Computed values

Compound, Space group, Method, Result
ordered Mg0.75Zn0.25O, #187, r2SCAN, conventional cell volume 88.35 Å³; number of atoms in the cell 8
Na3Sr3AsSb2, P-62m, r²SCAN+SOC, unit cell volume (Z = 1) 274.0 Å³; volume per atom 30.44 Å³
Br6 Cr1 Rb3, #139, LDA+U, unit-cell volume 731.1 Å³; number of formula units Z 2
orthorhombic TlI, -, PET-OMAD-S (machine-learned potential), volume of the unit cell (8 atoms) 294.7 Å³
Nb1 Se2 Ta3, #99, rev-vdW-DF2, unit-cell volume 113.0 Å³; number of formula units Z 1
Au2 Bi1 Cu1 In1, #156, r2SCAN, unit-cell volume 105.6 Å³; number of formula units Z 1
Li4 O8 Ti1 V3, #2, PBE+U, cell volume 151.0 Å³; number of formula units Z 1
Cs2PbBrF5, Cm, r²SCAN+rVV10, unit-cell volume (18 atoms) 428.2 Å³; volume per atom 23.79 Å³
Ce3BeSi5, P-62m, PBE, cell volume (Z = 1) 173.8 Å³
O6 Ru2 Ti1, #58, r²SCAN+U, volume of the unit cell 190.3 Å³; number of atoms in the cell 18; volume per atom 10.57 Å³
Ge2 O1 S1 Zr2, #99, r2SCAN, volume of the conventional unit cell 96.98 Å³; number of formula units Z 1
O5 Se1 Sn2, #114, r2SCAN, volume of the conventional unit cell (64 atoms) 1146 Å³; volume per atom 17.91 Å³
Ge2 Mg1 O5, #63, LDA, unit cell volume 332.8 Å³; number of formula units Z 4
TiVO4, I-4m2, PBE, volume of the unit cell (12 atoms) 135.7 Å³; volume per atom 11.31 Å³
Mg2 Sb2 Sr1, #139, HSE06, unit cell volume 292.7 Å³; number of formula units Z 2; volume per atom 29.27 Å³
Co1 Te2, #164, r²SCAN+SOC, cell volume (Z = 1) 69.78 Å³